Q: What does r2SCAN+rVV10 give for BaHg3Sb (space group I4mm)?
A: The lightness in the CIE L*a*b* color space is 79, the CIE 1976 a* coordinate is -3, the CIELAB b* is 2 and the C* is 4.

Task: estimate the r2SCAN result for Mg1 Rh4 Sn3 Y2 (space group P4̄m2).
Answer: lightness in the CIE L*a*b* color space 78, CIE 1976 a* coordinate -5, CIELAB b* 3 and C* 6